Simulation summary

MoNTa (P4/nmm) by r²SCAN => magnetic moment 0.00 μB/formula unit